According to DFT (r2SCAN), the (110) surface of Na5WO4N (Cmc21) (ending in half a plane of Na over N, O, half a plane of Na and NaWO, from the bulk band edges) has a surface ionization potential (IP) of 4.19 eV.
According to hybrid DFT (HSE06), the (100) surface of Rb2PdSSe (Imm2) (3.7 Å film) has a surface ionization potential (IP) of 4.20 eV.
At the DFT (r2SCAN) level, the (001) surface of yttrium hafnium oxide Y₄Hf₃O₁₂ (#2) (terminated by 2 O, with Hf beneath, from the bulk band edges) shows a surface ionization potential (IP) of 7.07 eV.
According to DFT (r2SCAN), the (001) surface of zirconium palladium bismuth antimonide Zr₃Pd₄Bi₂Sb₂ (#121) (terminated by half a layer of ZrBi₂, with 2 Pd beneath, from the bulk band edges) has a surface ionization potential (IP) of 4.27 eV.